DFT results

crystal  functional  remark  result
amorphous W51Y20Pd17Al12  r²SCAN  a learned potential made the glass; the alloy has partly unmixed; this method failed its lab check  combined electronic and vibrational thermal conductivity at 600 K 8.03 W m-1 K-1
copper-lanthanum-magnesium amorphous alloy (64 at.% Cu, 23 at.% La and 13 at.% Mg)  r²SCAN  a learned potential made the glass; this method failed its lab check  combined electronic and vibrational thermal conductivity at 600 K 11.6 W m-1 K-1
amorphous Zr51Si28Ti16P5  r²SCAN  a learned potential made the glass; this method failed its lab check  combined electronic and vibrational thermal conductivity at 100 K 1.57 W m-1 K-1; combined electronic and vibrational thermal conductivity at 150 K 2.23 W m-1 K-1; combined electronic and vibrational thermal conductivity at 200 K 2.85 W m-1 K-1; combined electronic and vibrational thermal conductivity at 250 K 3.46 W m-1 K-1; combined electronic and vibrational thermal conductivity at 400 K 5.28 W m-1 K-1; combined electronic and vibrational thermal conductivity at 500 K 6.52 W m-1 K-1
amorphous Hf60Cu40  r²SCAN  a learned potential made the glass; this method failed its lab check  combined electronic and vibrational thermal conductivity at 600 K 8.22 W m-1 K-1
tungsten-titanium-aluminum amorphous alloy (68 at.% W, 17 at.% Ti and 15 at.% Al)  r²SCAN  a learned potential made the glass; some cells are partly ordered; this method failed its lab check  combined electronic and vibrational thermal conductivity at 600 K 9.65 W m-1 K-1
amorphous W75Al18Ta7  r²SCAN  a learned potential made the glass; some cells are partly ordered; this method failed its lab check  combined electronic and vibrational thermal conductivity at 600 K 9.52 W m-1 K-1
zirconium-yttrium-copper-titanium amorphous alloy (29 at.% Zr, 27 at.% Y, 22 at.% Cu and 22 at.% Ti)  r²SCAN  a learned potential made the glass; this method failed its lab check  combined electronic and vibrational thermal conductivity at 100 K 1.63 W m-1 K-1; combined electronic and vibrational thermal conductivity at 150 K 2.29 W m-1 K-1; combined electronic and vibrational thermal conductivity at 200 K 2.92 W m-1 K-1; combined electronic and vibrational thermal conductivity at 250 K 3.55 W m-1 K-1; combined electronic and vibrational thermal conductivity at 400 K 5.45 W m-1 K-1; combined electronic and vibrational thermal conductivity at 500 K 6.75 W m-1 K-1
nickel-tungsten-boron amorphous alloy (50 at.% Ni, 33 at.% W and 17 at.% B)  r²SCAN  a learned potential made the glass; this method failed its lab check  combined electronic and vibrational thermal conductivity at 600 K 10.2 W m-1 K-1
zirconium-nickel amorphous alloy (66.7 at.% Zr and 33.3 at.% Ni)  r²SCAN  a learned potential made the glass; this method failed its lab check  combined electronic and vibrational thermal conductivity at 100 K 1.96 W m-1 K-1; combined electronic and vibrational thermal conductivity at 150 K 2.75 W m-1 K-1; combined electronic and vibrational thermal conductivity at 200 K 3.52 W m-1 K-1; combined electronic and vibrational thermal conductivity at 250 K 4.28 W m-1 K-1; combined electronic and vibrational thermal conductivity at 400 K 6.57 W m-1 K-1; combined electronic and vibrational thermal conductivity at 500 K 8.13 W m-1 K-1
amorphous nickel-zirconium-tungsten-nitrogen (55 at.% Ni, 26 at.% Zr, 9 at.% W and 10 at.% N)  r²SCAN  a learned potential made the glass; this method failed its lab check  combined electronic and vibrational thermal conductivity at 600 K 8.28 W m-1 K-1
tantalum-titanium-zirconium amorphous alloy (69 at.% Ta, 21 at.% Ti and 10 at.% Zr)  r²SCAN  a learned potential made the glass; some cells are partly ordered; this method failed its lab check  combined electronic and vibrational thermal conductivity at 600 K 10.9 W m-1 K-1
zirconium-copper-phosphorus amorphous alloy (68 at.% Zr, 14 at.% Cu and 18 at.% P)  r²SCAN  a learned potential made the glass; this method failed its lab check  combined electronic and vibrational thermal conductivity at 100 K 1.81 W m-1 K-1; combined electronic and vibrational thermal conductivity at 150 K 2.56 W m-1 K-1; combined electronic and vibrational thermal conductivity at 200 K 3.27 W m-1 K-1; combined electronic and vibrational thermal conductivity at 250 K 3.96 W m-1 K-1; combined electronic and vibrational thermal conductivity at 400 K 6.00 W m-1 K-1; combined electronic and vibrational thermal conductivity at 500 K 7.35 W m-1 K-1